First-principles data

Task: estimate the DFT (PBEsol) result for the sodium lithium zinc telluride NaLiZnTe2 (P3m1, trigonal).
Answer: cell volume (5 atoms) 127.7 Å³

Task: estimate the HSE06 hybrid DFT result for the Ru-Ni compound Ru4Ni5 (I4/mmm, tetragonal).
Answer: unit-cell volume (Z = 2) 212.3 Å³ and volume per atom 11.80 Å³

Task: estimate the r2SCAN+rVV10 result for Cs2CaCdAs2 (P-4m2).
Answer: volume of the conventional unit cell (6 atoms) 197.6 Å³

Task: estimate the DFT (PBEsol) result for the W-Ta-Ni compound W2Ta3Ni (P4/mmm, tetragonal).
Answer: unit cell volume (Z = 1) 94.48 Å³